Calculated properties

- rubidium platinum selenide Rb<sub>2</sub>PtSe<sub>2</sub> in Immm: r²SCAN frequency of the lowest Γ-point optical mode (negative values denote imaginary frequencies) 54.04 1/cm, orientationally averaged electronic relative permittivity ε<sub>r</sub>,∞ 5.359, n<sub>avg</sub> (long-wavelength limit, mean over directions) 2.315
- lead carbide Pb<sub>2</sub>C in I-4m2: r²SCAN frequency of the lowest Γ-point optical mode (negative values denote imaginary frequencies) 17.94 1/cm
- SrMgPt<sub>2</sub>Ga<sub>4</sub> intermetallic in Amm2: PET-OMat-S (machine-learned potential) frequency of the lowest Γ-point optical mode (negative values denote imaginary frequencies) 50.18 1/cm
- samarium gold oxide SmAuO<sub>3</sub> in Pm-3m: PET-OMat-S (machine-learned potential) frequency of the lowest Γ-point optical mode (negative values denote imaginary frequencies) -193.3 1/cm
- PdAuSn intermetallic in F-43m: GGA-PBEsol frequency of the lowest Γ-point optical mode (negative values denote imaginary frequencies) 112.8 1/cm
- CsCl-type RuSi in Pm-3m, +2.25% shear strain between [110] and [001]: PET-OMAD-S (machine-learned potential) frequency of the lowest Γ-point optical mode (negative values denote imaginary frequencies) 213.9 1/cm
- Cu<sub>2</sub>Au<sub>2</sub>Ag intermetallic in C2/c, under biaxial strain of +1.5% in the (001) plane, other dimensions fixed: r²SCAN frequency of the lowest Γ-point optical mode (negative values denote imaginary frequencies) 34.38 1/cm
- FeCr2S4 in C2/m, -0.8% biaxial strain in the (001) plane: GGA-PBEsol frequency of the lowest Γ-point optical mode (negative values denote imaginary frequencies) 140.0 1/cm